## ZnInGaO4 (#63), hole self-trapping
r2SCAN results
energy gain upon self-trapping: 0.54 eV
level energy relative to the VBM (E − E_VBM): 1.59 eV
energy cost of the lattice distortion: 1.05 eV

## InSbS (#12), self-trapped electron polaron
r²SCAN+rVV10 results
remark: no self-trapped carrier was found
energy gain upon self-trapping: 0.00 eV

## Ba2CaF6 (Immm), self-trapped hole
r2SCAN results
energy gain upon self-trapping: 2.13 eV
level energy relative to the VBM (E − E_VBM): 4.73 eV
energy cost of the lattice distortion: 2.60 eV

## SrMoO4 (#14), hole self-trapping
r2SCAN results
energy gain upon self-trapping: 0.77 eV
level energy relative to the VBM (E − E_VBM): 2.25 eV
energy cost of the lattice distortion: 1.48 eV